Computed values

| Compound | Space group | Method | Remark | Bulk-to-shear modulus ratio | Longitudinal elastic wave velocity (vl) [km s⁻¹] | Transverse sound velocity [km s⁻¹] | Mean sound speed [km s⁻¹] | Debye temperature θD [K] | κ_min [W/(m·K)] |
|---|---|---|---|---|---|---|---|---|---|
| La8Mg | I4/mmm, no. 139 | r2SCAN | metallic, and in good metals electrons carry most of the heat | 2.22 | 2.61 | 1.39 | 1.55 | 140 | 0.28 |